Computed values

[r²SCANh] CuFe(BO3)2 (space group R-3): unit cell volume (hexagonal axes, 30 atoms) = 258.6 Å³, volume per atom = 8.620 Å³
[r²SCAN] Ti3Cu2Zn (space group P4/mmm, No. 123): unit cell volume (Z = 1) = 88.44 Å³